Calculated properties

BaV8O16 (P-1) by r²SCAN+U => theoretical density 4.57 g cm⁻³, decomposition energy (negative if stable) 5 meV per atom
amorphous (SiO2)0.851(Al2O3)0.103(Y2O3)0.046 by r²SCAN+rVV10 (remark: a learned potential made the glass) => density (d) 2.523 g cm⁻³, Young's modulus 68.476 GPa, mean number of nearest neighbours around a cation 4.148, average distance between bonded atoms 1.721 angstrom, formation energy E_f -3.060 eV per atom
NiWSiO6 (Cc) by r²SCAN+U => theoretical density 6.16 g cm⁻³, decomposition energy (negative if stable) 85 meV per atom
tetragonal MgIn9Bi2 (P4/mmm, #123) by r²SCAN => theoretical density 7.53 g cm⁻³
B2 FeCo (Pm-3m) by r²SCAN => theoretical density 8.34 g cm⁻³, decomposition energy (negative if stable) -21 meV per atom, cohesive energy of the solid 4.91 eV per atom, electronic DOS g(EF) 0.32 per eV per atom; vs lab value: density 8.2 g/cm³ (wairauite)
monoclinic Sc2Mn3Al (C2, #5) by r²SCAN => theoretical density 4.42 g cm⁻³, decomposition energy (negative if stable) 11 meV per atom, cohesive energy of the solid 3.82 eV per atom, electronic DOS g(EF) 0.97 per eV per atom
hexagonal ordered Ba0.5Ca0.5As (P-62m, #189) by r²SCAN => theoretical density 4.315 g cm⁻³, average nearest-neighbor distance 2.849 angstrom, lattice parameter a 8.259 angstrom, cell parameter along the c axis 6.396 angstrom, average distance between Ca and its 6 nearest neighbours 3.128 angstrom, average distance between Ba and its 6 nearest neighbours 3.283 angstrom
tetragonal Mn2FeAlC (P4/mmm, #123) by r²SCAN => theoretical density 5.69 g cm⁻³, decomposition energy (negative if stable) 38 meV per atom, cohesive energy of the solid 4.60 eV per atom, electronic DOS g(EF) 0.32 per eV per atom
amorphous (SnO2)0.56(ZnO)0.38(ZrO2)0.06 by r²SCAN+rVV10 (remark: a learned potential made the glass) => density (d) 6.280 g cm⁻³, Young's modulus 126 GPa, mean number of nearest neighbours around a cation 5.42, average distance between bonded atoms 2.054 angstrom, formation energy E_f -1.84 eV per atom
amorphous HfO2-ZrO2 (molar ratio 89:11) by r²SCAN+rVV10 (remark: a learned potential made the glass) => density (d) 9.023 g cm⁻³, Young's modulus 149 GPa, mean number of nearest neighbours around a cation 6.46, average distance between bonded atoms 2.111 angstrom, formation energy E_f -3.71 eV per atom
orthorhombic Ag2ZnGa (Cmmm, #65) by r²SCAN => theoretical density 8.997 g cm⁻³, average nearest-neighbor distance 2.801 angstrom, lattice parameter a 5.814 angstrom, unit cell dimension b 7.532 angstrom, cell parameter along the c axis 2.957 angstrom, average of the 12 shortest interatomic distances from the Ga site 2.845 angstrom
amorphous Hf70Y22Sr8 oxide by r²SCAN+rVV10 (remark: a learned potential made the glass) => mass per unit volume 8.18 g cm⁻³
orthorhombic BaSnZr2O6 (Imm2, #44) by r²SCAN => theoretical density 6.009 g cm⁻³, average nearest-neighbor distance 2.127 angstrom, lattice parameter a 5.921 angstrom, unit cell dimension b 8.271 angstrom, cell parameter along the c axis 6.032 angstrom, average of the 5 shortest interatomic distances from the Sn site 2.410 angstrom
amorphous Al2O3–B2O3 (72 mol% Al2O3, 28 mol% B2O3) by r²SCAN+rVV10 (remark: a learned potential made the glass) => density (d) 2.866 g cm⁻³, Young's modulus 133.627 GPa, mean number of nearest neighbours around a cation 4.242, average distance between bonded atoms 1.724 angstrom, formation energy E_f -3.021 eV per atom
amorphous Ta2O5–SiO2 (88.7 mol% Ta2O5, 11.3 mol% SiO2) by r²SCAN+rVV10 (remark: a learned potential made the glass) => density (d) 7.100 g cm⁻³, Young's modulus 87.643 GPa, mean number of nearest neighbours around a cation 5.476, average distance between bonded atoms 1.936 angstrom, formation energy E_f -3.014 eV per atom
NaCl-type vanadium monohydride by r²SCAN => theoretical density 5.72 g cm⁻³, decomposition energy (negative if stable) 84 meV per atom, cohesive energy of the solid 3.70 eV per atom, electronic DOS g(EF) 0.78 per eV per atom; vs lab value: VH (phase not stated): density 5.4 g/cm³